According to r²SCAN, ScAu₄In (space group C2/m) has an elastic constant C11 of 214 GPa, an elastic constant C12 of 103 GPa, an elastic constant C13 of 93.5 GPa, an elastic constant C22 of 137 GPa, an elastic constant C23 of 101 GPa and an elastic constant C33 of 132 GPa.